Computed values

## a-AsSbS (atomic ratio As:Sb:S = 8:60:32)
r2SCAN+rVV10 results
remark: a learned potential made the glass
vibrational entropy at room temperature: 5.03 k_B per atom
ZPVE: 25.8 meV per atom

## AuMg₃Sr in P2₁/m, No. 11
DFT-r2SCAN results
formation energy relative to the convex hull: 63 meV per atom
energy of cohesion: 2.42 eV/atom
total density of states (TDOS) at EF: 0.52 per eV per atom
band-structure Sommerfeld coefficient γ_band: 6.15 mJ/(mol K²)
density: 4.64 g/cm3
ΔEf with SOC: -0.355 eV/atom

## CuAgRb₂Br₄Cl₂ in I4/mmm, No. 139
r2SCAN+U+rVV10 results
formation energy relative to the convex hull: 22 meV per atom
total density of states (TDOS) at EF: 0.17 per eV per atom
band-structure Sommerfeld coefficient γ_band: 4.1 mJ/(mol K²)
density: 4.44 g/cm3

## MoV₂Se₆ in P6̄m2, No. 187, uniaxial strain ε = +1% along [112̄0]
PBEsol+DMFT results
linear specific heat coefficient γ: 30.879 mJ/(mol K²)

## YNiIn in P-62m
DFT-r2SCAN results
formation energy relative to the convex hull: 3 meV per atom
energy of cohesion: 4.27 eV/atom
total density of states (TDOS) at EF: 0.88 per eV per atom
band-structure Sommerfeld coefficient γ_band: 6.27 mJ/(mol K²)
density: 7.26 g/cm3

## CoIrSrSi₂ (100) in I4̄m2, No. 119, 6.0 Å thick film
PBEsol+DMFT results
linear specific heat coefficient γ: 8.565 mJ/(mol K²)

## Ga₅Cu₆Sr₃ in Immm, No. 71
DFT-r2SCAN results
formation energy relative to the convex hull: 70 meV per atom
energy of cohesion: 3.34 eV/atom
total density of states (TDOS) at EF: 0.40 per eV per atom
band-structure Sommerfeld coefficient γ_band: 13.3 mJ/(mol K²)
density: 6.19 g/cm3

## amorphous In49Sn39Si12 oxide
r2SCAN+rVV10 results
remark: a learned potential made the glass
vibrational entropy at room temperature: 2.43 k_B per atom
ZPVE: 69.4 meV per atom

## AlRu₃Sc₃Ge₂ in P6̄2m, No. 189
DFT-r2SCAN results
formation energy relative to the convex hull: 0.0 meV per atom
energy of cohesion: 5.53 eV/atom
total density of states (TDOS) at EF: 0.40 per eV per atom
band-structure Sommerfeld coefficient γ_band: 8.55 mJ/(mol K²)
density: 7.02 g/cm3

## V2O2F3 in P-1
r2SCAN+U results
lattice vibrational entropy at 50 K: 4.2 J/(mol K)
lattice vibrational entropy at 100 K: 23.8 J/(mol K)
lattice vibrational entropy at 200 K: 77.7 J/(mol K)
lattice vibrational entropy at 298 K: 126.0 J/(mol K)
lattice vibrational entropy at 600 K: 232.4 J/(mol K)
lattice vibrational entropy at 1000 K: 317.8 J/(mol K)

## CuCa in R3̄m, No. 166
r2SCAN+rVV10 results
formation energy relative to the convex hull: 13 meV per atom
energy of cohesion: 3.24 eV/atom
total density of states (TDOS) at EF: 0.54 per eV per atom
band-structure Sommerfeld coefficient γ_band: 2.54 mJ/(mol K²)
density: 3.29 g/cm3
experiment: CuCa (α, Pnma): density 3.52 g/cm³ (X-ray diffraction)

## Nb₂H in C222, No. 21
PBEsol+DMFT results
linear specific heat coefficient γ: 4.821 mJ/(mol K²)